Task: estimate the GGA-PBEsol result for Zn5TeS2Se2 (P1).
Answer: unit cell volume 220.1 Å³ and number of formula units Z 1

Task: estimate the MACE-MPA-0 (machine-learned potential) result for In5Au2Sr (C2/m).
Answer: unit cell volume 411.8 Å³ and number of formula units Z 2

Q: What does r2SCAN+rVV10 give for Cs2TeCl4I2 (I4/mmm)?
A: The unit cell volume is 643.9 Å³, the number of atoms in the cell is 18 and the volume per atom is 35.77 Å³.

Q: What does HSE give for V3CAs (Cmcm)?
A: The cell volume is 234.2 Å³, the number of formula units Z is 4 and the volume per atom is 11.71 Å³.

Task: estimate the GGA-PBEsol result for In2AgAuCu (P3m1).
Answer: unit cell volume 95.14 Å³ and number of atoms in the cell 5

Task: estimate the BEEF-vdW result for SnBaO2 (Pmmn).
Answer: volume of the unit cell (8 atoms) 207.3 Å³

Q: What does r2SCAN+U give for CrAgKO4 (P-3m1)?
A: The unit-cell volume is 207.8 Å³ and the number of formula units Z is 2.

Task: estimate the MACE-MPA-0 (machine-learned potential) result for Fe3Co (P4/mmm).
Answer: unit cell volume (Z = 1) 47.09 Å³

Task: estimate the GGA-PBE result for TiMgN2 (Pnma).
Answer: volume of the conventional unit cell (16 atoms) 186.5 Å³

Task: estimate the r2SCAN+rVV10 result for PtSi3P2 (P1).
Answer: cell volume V 204.4 Å³ and number of formula units Z 2

Q: What does HSE give for CdCN2 (I-42d)?
A: The unit cell volume is 546.5 Å³, the number of formula units Z is 8 and the volume per atom is 17.08 Å³.

Q: What does mBEEF give for Y2SbSe (R-3m)?
A: The unit-cell volume (hexagonal axes, 12 atoms) is 322.2 Å³.

Task: estimate the SOGGA result for Ru6Sc2B (Fm-3m).
Answer: volume of the unit cell 497.1 Å³, number of formula units Z 4 and volume per atom 13.81 Å³

Q: What does PBE+D4 give for NaCl-type LaAs?
A: The unit-cell volume (Z = 4) is 232.1 Å³.

Task: estimate the r²SCAN result for Ta4NiB (P4/mcc).
Answer: conventional cell volume 173.9 Å³ and number of formula units Z 2

Q: What does MACE-MPA-0 (machine-learned potential) give for monoclinic GaAlO3 (C2/m)?
A: The unit cell volume is 193.5 Å³ and the number of atoms in the cell is 20.

Task: estimate the r²SCAN result for La3O4Br (Cmcm).
Answer: volume of the unit cell (Z = 4) 666.6 Å³ and volume per atom 20.83 Å³

Q: What does r2SCAN+rVV10 give for C4H20N18O2 (P-1)?
A: The unit cell volume is 360.8 Å³ and the number of formula units Z is 1.

Q: What does MACE-MPA-0+D3(BJ) (machine-learned potential) give for ordered Hf0.5Zr0.5O2 (Cmmm)?
A: The unit cell volume (12 atoms) is 154.3 Å³.

Task: estimate the PET-OMat-S (machine-learned potential) result for InGaAsSb (Pmm2).
Answer: cell volume V 119.5 Å³ and number of atoms in the cell 4

Task: estimate the GGA-PBEsol result for Ni5CoO8 (F-43m) (remark: doubtful).
Answer: volume of the unit cell (56 atoms) 519.4 Å³ and volume per atom 9.275 Å³

Task: estimate the r²SCAN result for Y3Gd5O12 (I2_12_12_1).
Answer: unit cell volume (80 atoms) 1235 Å³

Task: estimate the r2SCAN+rVV10 result for KRuCl6 (F-43m).
Answer: unit cell volume (Z = 4) 888.0 Å³

Q: What does r²SCAN give for W3Ti (Immm)?
A: The unit cell volume (Z = 2) is 126.7 Å³.

Task: estimate the GGA-PBEsol result for CoCuIr4O8 (F-43m).
Answer: cell volume V 632.2 Å³ and number of formula units Z 4

Task: estimate the r2SCAN+rVV10 result for Bi28Sn11Sr28K4 (P23).
Answer: cell volume V 2734 Å³ and number of formula units Z 1

Q: What does r2SCAN+rVV10 give for LiAg3Te2 (P21)?
A: The unit cell volume (12 atoms) is 267.1 Å³.

Task: estimate the r²SCAN result for ScYRb2S4 (P-3m1).
Answer: unit cell volume (Z = 1) 206.8 Å³ and volume per atom 25.85 Å³

Q: What does GGA-PBE give for WNb2CN2 (Cm)?
A: The volume of the unit cell is 260.0 Å³ and the number of atoms in the cell is 24.

Q: What does SevenNet-l3i5 (machine-learned potential) give for CdMg2BeTe4 (P-42m)?
A: The unit-cell volume (Z = 1) is 255.5 Å³.

Task: estimate the CHGNet 0.3.0 (machine-learned potential) result for PtMn3 (Pm-3m).
Answer: volume of the conventional unit cell (4 atoms) 48.40 Å³

Q: What does r²SCAN give for SrIrO6I (P312)?
A: The unit cell volume is 128.7 Å³ and the number of atoms in the cell is 9.